Calculated properties

According to r²SCAN, CsCl-type nickel monosilicide has a unit-cell volume (2 atoms) of 21.94 Å³ and a volume per atom of 10.97 Å³.

At the MACE-MPA-0 (machine-learned potential) level, strontium iridium oxide (SrIrO₃) (Imma, no. 74) shows a unit cell volume of 254.6 Å³ and a number of atoms in the cell of 20.

According to r²SCAN+D3(BJ), Sc2GeTe4 (R-3m) has a unit cell volume (hexagonal axes) of 649.5 Å³ and a number of atoms in the cell of 21.

At the MACE-MPA-0 (machine-learned potential) level, calcium lead titanium oxide (CaPbTi₂O₆) (P4/mmm, no. 123) shows a conventional cell volume of 121.6 Å³ and a number of formula units Z of 1.

At the r²SCAN level, gallium molybdenum oxide (Ga₂MoO₆) (Pbcn, no. 60) shows a unit cell volume (Z = 4) of 366.5 Å³.

At the GGA-PBEsol level, La2CoIr3B4C2 (C222) shows a volume of the unit cell of 300.5 Å³ and a number of formula units Z of 2.

According to r²SCAN, the W-Ni-Cu compound WNi₄Cu (C2/m, no. 12) has a conventional cell volume (12 atoms) of 137.0 Å³.

At the GGA-PBEsol level, the Mn-Pt-Pd compound MnPtPd₂ (P4/mmm, no. 123) shows a unit cell volume of 57.17 Å³ and a number of atoms in the cell of 4.

At the GGA-PBEsol level, Cu3Au3Ag2In6Sn2 (Fmm2) shows a unit-cell volume of 1232 Å³ and a number of atoms in the cell of 64.

At the HSE level, lithium gallium aluminum telluride (Li₂GaAlTe₄) (I4̄, no. 82) shows a volume of the conventional unit cell (16 atoms) of 480.6 Å³.

At the GGA-PBEsol level, scandium nickel fluoride (ScNiF₆) (R3̄, no. 148) (remark: doubtful) shows a cell volume (hexagonal axes, 24 atoms) of 304.4 Å³ and a volume per atom of 12.68 Å³.

At the GGA-PBEsol level, Pd₆GeSi₂ (P6̄2m, no. 189) shows a unit-cell volume of 127.8 Å³, a number of formula units Z of 1 and a volume per atom of 14.21 Å³.

According to r²SCAN, the Ta-Rh-Zn compound TaRhZn (P6₃/mmc, no. 194) has a unit-cell volume (Z = 2) of 88.80 Å³ and a volume per atom of 14.80 Å³.

At the GGA-PBEsol level, strontium trisulfide (Pc, no. 7) shows a volume of the conventional unit cell of 191.5 Å³ and a number of atoms in the cell of 8.

According to MACE-MPA-0 (machine-learned potential), copper gallium oxide (P3m1, no. 156) has a unit cell volume of 50.66 Å³ and a number of formula units Z of 1.

At the GGA-PBE level, sodium barium telluride (Na₂Ba₂Te₃) (R3̄m, no. 166) shows a conventional cell volume (hexagonal axes, Z = 3) of 822.1 Å³.